DFT (PBEsol) predicts that Cu2HgGeSe2Te2 (P1, No. 1) has a volume of the unit cell (Z = 2) of 406.0 Å³. DFT-LDA predicts that B2 SiRu has a unit-cell volume (Z = 1) of 24.32 Å³ and a volume per atom of 12.16 Å³. PET-OMAD-S (machine-learned potential) predicts that K3W4O12 (Im-3m, No. 229) has a unit cell volume (Z = 2) of 471.8 Å³. DFT (PBE) predicts that MgAg2In (Fm-3m, No. 225) has a unit cell volume of 309.7 Å³, a number of formula units Z of 4 and a volume per atom of 19.36 Å³. optB88-vdW gives TiSSe (P3m1, No. 156) a volume of the conventional unit cell of 62.30 Å³ and a number of atoms in the cell of 3. DFT (PBEsol) gives MgSc2GeN4 (I-42m, No. 121) a cell volume (16 atoms) of 209.6 Å³ and a volume per atom of 13.10 Å³. r2SCAN meta-GGA gives Y2Fe4Si3Ge (Amm2) a unit cell volume of 299.8 Å³ and a number of atoms in the cell of 20. r2SCAN+rVV10 gives Cs2BiSb2 (Fmmm) a unit cell volume of 1900 Å³, a number of formula units Z of 8 and a volume per atom of 47.51 Å³. PET-MAD-S 1.6 (machine-learned potential) predicts that CsCdAs (P4/nmm, No. 129) has a volume of the unit cell (6 atoms) of 191.5 Å³. r2SCAN meta-GGA predicts that Ga6P7H3 (P1) has a unit-cell volume of 290.7 Å³ and a number of formula units Z of 1. PBE+D3 predicts that lithium fluoride (Fm-3m, No. 225) has a unit cell volume (Z = 4) of 64.00 Å³ and a volume per atom of 8.000 Å³. r2SCAN+rVV10 predicts that CaGeTe2 (P4/mmm) has a unit cell volume (Z = 1) of 117.7 Å³. HSE06 hybrid DFT predicts that double perovskite Ba2ScNbO6 (Fm-3m, No. 225) has a unit cell volume (Z = 4) of 554.0 Å³ and a volume per atom of 13.85 Å³. r2SCAN+rVV10 predicts that KCeGeSe4 (P21) has a unit cell volume of 408.1 Å³ and a number of atoms in the cell of 14. r2SCAN meta-GGA predicts that BaCuZnP2 (I-4m2) has a unit cell volume of 201.7 Å³ and a number of atoms in the cell of 10. r2SCAN meta-GGA predicts that Hf5TiS6 (P-62m, No. 189) has a unit cell volume (12 atoms) of 201.5 Å³. HSE06 hybrid DFT gives Sc2FeCo3 (R-3m, No. 166) a unit cell volume (hexagonal axes) of 263.1 Å³ and a number of atoms in the cell of 18. r2SCAN meta-GGA gives MnCoFe6Pt2Ni6 (Cm) a volume of the unit cell of 385.6 Å³, a number of formula units Z of 2 and a volume per atom of 12.05 Å³. DFT (PBEsol) gives PbSnZnSe3 (P21/m, No. 11) a conventional cell volume of 322.9 Å³, a number of formula units Z of 2 and a volume per atom of 26.91 Å³. HSE06 hybrid DFT predicts that BaPdO3 (C2/m, No. 12) has a volume of the conventional unit cell of 298.4 Å³, a number of formula units Z of 4 and a volume per atom of 14.92 Å³. r2SCAN meta-GGA predicts that Co2NbAl (I4/mmm, No. 139) has a unit-cell volume (16 atoms) of 209.4 Å³ and a volume per atom of 13.09 Å³. r2SCAN meta-GGA gives TiCu3 (P4/nmm) a unit cell volume of 103.0 Å³ and a number of atoms in the cell of 8. DFT (PBEsol) gives Hf3GeO8 (Pmmm) a unit cell volume (Z = 1) of 140.4 Å³. r2SCAN+U+rVV10 gives MnFeO2(OH) (P-1, No. 2) a cell volume V of 342.7 Å³ and a number of formula units Z of 6. Stillinger-Weber (force field) gives ordered CdS0.25Te0.75 (Pmm2, No. 25) a cell volume (8 atoms) of 251.6 Å³. HSE06+D3 gives CdAlSbTe (R3m, No. 160) a unit cell volume (hexagonal axes) of 365.5 Å³ and a number of formula units Z of 3. r2SCAN+rVV10 predicts that NiMn3O8·4H2O (P-1) has a cell volume of 228.0 Å³, a number of atoms in the cell of 24 and a volume per atom of 9.500 Å³. PET-OMAD-S (machine-learned potential) gives In2AlNP2 (I-4m2, No. 119) a unit-cell volume (12 atoms) of 241.7 Å³ and a volume per atom of 20.14 Å³. MS2 gives Ba3Y (Fm-3m, No. 225) a cell volume V of 825.6 Å³ and a number of atoms in the cell of 16. r2SCAN meta-GGA gives Y2ZrPt2 (P4/mbm) a unit cell volume (10 atoms) of 226.7 Å³. r2SCAN meta-GGA gives Ba4Cu2Sc2O9 (Fmmm, No. 69) a unit cell volume (68 atoms) of 1088 Å³. GFN1-xTB (tight binding) predicts that Ge3Si2C (P3m1, No. 156) has a cell volume V (12 atoms) of 237.1 Å³.